DFT results

At the r2SCAN level, WCr7Sr8O32 (space group No. 1) shows an energy of formation of -2.58 eV per atom.

According to r2SCAN, Sc4RuIr3 (space group I4/mmm) has a mean interband ε2 from 800 to 2500 nm of 37.

According to r2SCAN, AlInY4O (space group No. 63) has an energy of formation of -1.21 eV per atom.

At the HSE06+D3(BJ) level, Zr2IClBr4 (space group No. 6) shows an energy of formation of -1.74 eV per atom.

At the GAM level, CoAgSb2 (space group P-3m1) shows a volume of 21.2 Å³ per atom.

At the r²SCAN with HSE06 band edges level, interstitial N in Ba3P6O6N8 (space group P-3) (remark: further charges may be stable) shows a transition level above valence band (-2/-3) of 2.23 eV and a transition level below conduction band (-2/-3) of 3.80 eV.

At the r²SCAN+U on a learned potential's paths level, barium vacancy hopping in CoBa2Ge2O7 (space group No. 113) (ion charge: 2, path: the easiest) shows a migration barrier of 0.95 eV.

According to r2SCAN, W-Si glass (39 at.% Si, balance W) (remark: a learned potential made the glass; not converged) has a thermopower at 300 K of -1.9 μV/K.

At the MACE-MPA-0 (machine-learned potential) level, InCuS2 (space group No. 43) (atomic ordering with I-4 symmetry) shows an energy relative to the I-42d order of 0.000 meV/atom.

According to r²SCAN+rVV10, Mo3InSe3 (space group No. 176) has a band centre from the Fermi level (filled shells, Se 4p) of -4.10 eV.

At the RPBE level, a PtMg2(110) slab (space group No. 140) shows an adsorption energy of N by RPBE of 0.60 eV.

At the r2SCAN level, Pd4SrBa3Te4 (space group No. 5) shows a volume of 29.0 Å³ per atom.

At the r2SCAN level, AuCuRhMg (space group No. 47) shows an interband ε2 (0.5 eV) of 40, an interband ε2 (0.75 eV) of 35, an interband ε2 (1 eV) of 26, an interband ε2 (1.25 eV) of 21, an interband ε2 (1.5 eV) of 21 and an interband ε2 (2 eV) of 17.

At the r2SCAN level, RhMn2B2 (space group No. 65) shows a lowest optical phonon at the zone centre (negative if imaginary) of 195.4 cm⁻¹.

At the r2SCAN level, RuTe2 (space group No. 205) shows a mean on site force constant (Ru) of 226 N/m and a mean on site force constant (Te) of 188 N/m.

Experiment gives PdSr2O3 (Immm) a density of 6.06 g/cm³ (X-ray density, X-ray powder diffraction). According to HSE06, PdSr2O3 (space group No. 71) has a calculated least direct gap of 2.36 eV, a calculated band gap with spin-orbit coupling of 2.07 eV, a density of 6.08 g/cm³ and an energy above competing phases of -37 meV/atom.

According to r²SCAN with HSE06 band edges, V on Sc's site in Sc2Mo3O12 (space group Pbcn) (in the growth that favours it most) (remark: further charges may be stable) has a formation energy with Fermi level at valence band top (charge +2) of -4.41 eV, a formation energy with Fermi level at valence band top (charge +1) of -2.49 eV, a formation energy with Fermi level at valence band top (charge 0) of 0.29 eV and a formation energy with Fermi level at valence band top (charge -1) of 4.36 eV.

According to r²SCAN+U, Np6KO18 (space group No. 1) has a net spin moment (with spin-orbit coupling) of 0.99 μB per formula unit.

According to optB86b-vdW, the (110) surface of MnRh2Al (space group Fm-3m) (8.4 Å film) (remark: doubtful: it includes the strain energy of another functional's geometry) has a surface energy of 2.39 J/m².

According to r2SCAN, a dilute Si impurity in rock-salt ZrC (space group No. 225) (remark: it replaces C; with a chemical potential of -1.29 eV for the replaced atom) has a heat of solution from its element of 1.34 eV.

According to TASK, a Sc2YN3(100) slab (space group No. 63) (11.4 Å thick film) has a surface ionization energy of 3.13 eV.

At the r²SCAN and r²SCAN+rVV10 level, CuLa3GeSe7 (space group No. 173) shows a refractive indices for light polarised (across c) of 2.838 and a refractive indices for light polarised (along c) of 2.796.

At the HSE06 level, Ga5InBa4Si2 (space group No. 44) (remark: doubtful: the cell and its end members may not have kept one structure) shows an energy of mixing from Ba2Ga3Si and Ba2In3Si in the P-6m2 structure of 6.084 meV/atom.

According to r2SCAN, Mg2Rh3Sn2 (space group R3m) has a bulk modulus of 129 GPa.